LAK gives YScInN3 (P3m1, trigonal) a cell volume V (6 atoms) of 79.28 Å³ and a volume per atom of 13.21 Å³.
PET-OMat-S (machine-learned potential) predicts that Ba3SrV2O8 (Amm2, orthorhombic) has a cell volume V of 430.4 Å³, a number of atoms in the cell of 28 and a volume per atom of 15.37 Å³.
r2SCAN predicts that LiFePO4 (Cmcm) has a cell volume V of 281.7 Å³ and a number of atoms in the cell of 28.
PBE gives Sc7InN8 (C2/m) a cell volume V of 373.6 Å³ and a number of formula units Z of 2.
RPBE gives YAlO3 (R-3c, rhombohedral) a cell volume V (hexagonal axes) of 319.6 Å³ and a number of atoms in the cell of 30.
r2SCAN+SOC gives CdAt2 (I-42d) a cell volume V of 559.0 Å³ and a number of formula units Z of 4.
SevenNet-l3i5 (machine-learned potential) gives BaPtZnAl2 (I4mm, tetragonal) a cell volume V (Z = 2) of 223.2 Å³ and a volume per atom of 22.32 Å³.
PBEsol predicts that TaCu2Al5 (I4/mmm, tetragonal) has a cell volume V of 229.5 Å³ and a number of atoms in the cell of 16.
r2SCAN+U gives α-Cu2V2O7 a cell volume V (88 atoms) of 1130 Å³.
r2SCAN predicts that La2AgSn (P2_1/m, monoclinic) has a cell volume V (8 atoms) of 247.6 Å³ and a volume per atom of 30.95 Å³.
r2SCAN+rVV10 gives Ag3Ge4Te8 (C2/m, monoclinic) a cell volume V (30 atoms) of 777.0 Å³.
PBEsol predicts that Hf6CuAg5 (Cmm2, orthorhombic) has a cell volume V (24 atoms) of 442.6 Å³.